| Formula | System | Method | Binding energy (energy released on pairing) for Ti_Hf^{×} + O_i^{••} -> (Ti_Hf-O_i)^{••} [eV] | Binding energy (energy released on pairing) for Ti_Hf^{×} + O_i^{•} -> (Ti_Hf-O_i)^{•} [eV] | Binding energy (energy released on pairing) for Ti_Hf^{×} + O_i^{×} -> (Ti_Hf-O_i)^{×} [eV] | Binding energy (energy released on pairing) for Ti_Hf^{×} + O_i′′ -> (Ti_Hf-O_i)′′ [eV] | Binding energy (energy released on pairing) for Ti_Hf′ + O_i′′ -> (Ti_Hf-O_i)′′′ [eV] | Binding energy (energy released on pairing) for Ti_Hf′′ + O_i′′ -> (Ti_Hf-O_i)′′′′ [eV] |
|---|---|---|---|---|---|---|---|---|
| m-HfO2 | pair made of titanium incorporated on the hafnium sublattice and interstitial oxygen (Ti_Hf–O_i) | r2SCAN | 0.44 | 0.31 | 0.07 | 0.27 | -0.04 | -0.28 |